DFT results

Compound  Symmetry  Method  Refractive index at long wavelengths  Electronic permittivity  Refractive index at 589 nm  Birefringence at long wavelengths  Birefringence at 589 nm  Abbe number
Dy(OH)2Cl  P21/m  r2SCAN+rVV10 shifted to the HSE06 gap  1.81  3.29  1.84  0.054  0.056  55